First-principles data

r2SCAN gives YTiNbO6 (P21/c) a cell volume V of 421.2 Å³ and a number of formula units Z of 4.

PBEsol gives MgSnTe2 (R-3m) a volume of the conventional unit cell (hexagonal axes, Z = 6) of 686.0 Å³.

SevenNet-l3i5 (machine-learned potential) gives Fe2P (Fm-3m) a volume of the conventional unit cell (12 atoms) of 144.1 Å³.

WC gives zinc blende indium monophosphide a cell volume V of 207.1 Å³ and a number of formula units Z of 4.

r2SCAN+rVV10 predicts that V₂Se₉ (C2/c) has a volume of the conventional unit cell of 1083 Å³ and a number of formula units Z of 4.

rMS-RPBEl predicts that Cu₆MgAl (P6̄m2) has a unit cell volume of 100.6 Å³ and a number of atoms in the cell of 8.

r2SCAN+rVV10 predicts that RbLaZnTe₃ (Cmcm) has a cell volume (Z = 4) of 869.5 Å³.

r2SCAN gives PbAl7 (P4/mmm) a unit cell volume of 145.4 Å³, a number of formula units Z of 1 and a volume per atom of 18.17 Å³.

PBEsol predicts that SmBi2O4Cl (P4/mmm) has a unit-cell volume of 133.6 Å³, a number of atoms in the cell of 8 and a volume per atom of 16.70 Å³.

r2SCAN+rVV10 gives Tl₃PS₃ (R3m) a cell volume (hexagonal axes, Z = 3) of 537.6 Å³.

r2SCAN gives WRu3CoSi5 (P4mm) a unit cell volume of 123.0 Å³ and a number of formula units Z of 1.

r2SCAN gives tungsten(VI) sulfide (P4/nmm) a unit cell volume (Z = 2) of 241.2 Å³.

optB88-vdW predicts that SnPbSi6 (R3m) has a volume of the unit cell (hexagonal axes, Z = 3) of 583.4 Å³ and a volume per atom of 24.31 Å³.

PBEsol predicts that Zr₂S (P3̄m1) has a unit cell volume (3 atoms) of 59.01 Å³.

MACE-MPA-0 (machine-learned potential) gives MgSn₅O₆ (P3m1) (remark: doubtful: it relaxed to a cell whose proportions differ from the given one's by over 8%) a volume of the conventional unit cell of 278.5 Å³, a number of atoms in the cell of 12 and a volume per atom of 23.20 Å³.

PET-OMat-S (machine-learned potential) predicts that MgGa₂ (I4/mmm) has a unit cell volume of 116.0 Å³, a number of atoms in the cell of 6 and a volume per atom of 19.33 Å³.

r2SCAN predicts that CoNi2Ga2Ge (Ama2) has a conventional cell volume of 329.5 Å³ and a number of formula units Z of 4.

PBE predicts that CuAu-ordered Ga₂AsP (P4̄m2) has a unit cell volume (4 atoms) of 88.94 Å³ and a volume per atom of 22.24 Å³.

r2SCAN predicts that PrPt₈P₂ (C2/m) has a unit cell volume (Z = 2) of 361.9 Å³.

PBEsol gives CePdP (P6₃/mmc) a volume of the conventional unit cell of 115.6 Å³ and a number of atoms in the cell of 6.

OFR2 predicts that η-TiNi₃ (P6₃/mmc) has a volume of the conventional unit cell of 180.6 Å³ and a number of atoms in the cell of 16.

PET-OMAD-S (machine-learned potential) predicts that LaPtZn (P6̄m2) (remark: doubtful: it relaxed to a cell whose proportions differ from the given one's by over 8%) has a volume of the conventional unit cell of 64.04 Å³, a number of formula units Z of 1 and a volume per atom of 21.35 Å³.

PET-OMat-S (machine-learned potential) predicts that Rb₂NbF₄ (Fmmm) has a unit-cell volume of 560.6 Å³ and a number of atoms in the cell of 28.

rVV10 gives 1T-platinum ditelluride a unit cell volume of 79.74 Å³ and a number of formula units Z of 1.